r2SCAN + spin-orbit coupling run on C12H6Li2O4 (dilithium naphthalenedicarboxylate) (#14), n-type carriers finished: (PF/τ)_max (300 K) = 12 ×10¹⁰ W/(m K² s), (PF/τ)_max (600 K) = 16 ×10¹⁰ W/(m K² s), (PF/τ)_max (900 K) = 16 ×10¹⁰ W/(m K² s)
HSE06 + spin-orbit coupling run on La2Si2O7 (P21/c), holes finished: (PF/τ)_max (600 K) = 14 ×10¹⁰ W/(m K² s)